Calculated properties

We ran r²SCAN+rVV10 on Os2NBr8 (P-1) and found that its E_form is -0.20 eV per atom.
We ran DFT-r2SCAN on tetragonal LaNi2Zn2 (I4/mmm, tetragonal) and found that its Zn 3d orbital occupancy per atom is 10 and its centre of gravity of the occupied Zn 3d states with respect to the Fermi energy is -7.36 eV.